First-principles data

Crystal & Space group & System & Method & Remark & Result \\
\hline
YScGa$_{2}$N$_{4}$ & C2/m & - & r2SCAN meta-GGA & - & minimum optical phonon frequency ω$_{min}$ at the Γ point (imaginary modes negative) 120.2 cm-1; mean clamped-ion dielectric constant 7.913; directionally averaged long-wavelength refractive index 2.813 \\
SbAsS$_{3}$ & P2$_{1}$/c & - & the RPA on a reaction (on r2SCAN's orbitals) & - & energy released by reactive uptake of O$_{2}$ in the random-phase approximation 3.81 eV per molecule \\
Li2InBS4 & I-4 & - & DFT (PBEsol) & - & minimum optical phonon frequency ω$_{min}$ at the Γ point (imaginary modes negative) 106.2 cm-1 \\
monoclinic lutetium sesquioxide & - & P on the O site (site 2 of 5), on 1 of 18 sublattice sites & r2SCAN meta-GGA & - & substitutional energy 7.74 eV \\
Dy$_{2}$Hf$_{2}$Mo$_{7}$O$_{28}$ & C2/c & - & HSE06 hybrid DFT & 4f levels left out & calculated E$_{g}$ 4.68 eV \\
LaAg$_{5}$ & F$\bar{4}$3m & - & r2SCAN meta-GGA & - & average DOS within approximately ±0.2 eV of the Fermi level 0.547 states/eV per atom; product of resistivity and electron mean free path, averaged over directions 33.07 10⁻¹⁶ Ω m² \\
Sm$_{2}$Ir$_{3}$PdSi$_{4}$ & P$\bar{4}$m2 & - & DFT (PBEsol) & - & calculated E$_{g}$ 0.00 eV \\
AgCdInSe3 & Cm & - & HSE06 with spin-orbit coupling where it matters, averaged at 300 K, over all directions & - & HSE06 mean hole effective mass m$_{h}$* 0.53 m_e \\
(10$\bar{1}$4) Sc$_{2}$BiSe surface & R$\bar{3}$m & - & r2SCAN meta-GGA & on (10−14), N next to Sc, H to Bi and Sc & r²SCAN barrier height ΔE‡ for dissociating adsorbed NH$_{3}$ 1.76 eV; dissociative adsorption barrier of gas-phase NH$_{3}$ (r2SCAN) 0.71 eV; E$_{TS}$ for NH$_{3}$ dissociation in r2SCAN 0.714 eV \\
(102) Ag$_{2}$AlBS$_{4}$ surface & I$\bar{4}$ & 2 S termination above Ag$_{2}$AlBS, from the bulk band edges & r2SCAN meta-GGA & - & surface ionization potential (IP) 6.15 eV \\
Ti$_{4}$TaBi$_{2}$ & I4/mcm & - & r2SCAN meta-GGA & - & average Bader volume per Ti atom 13.5 Å3; average Bader volume per Ta atom 24.8 Å3; average Bader volume per Bi atom 35.4 Å3 \\
CaPtSb & Pnma & - & r2SCAN meta-GGA & - & formation energy from the elements -1.09 eV per atom \\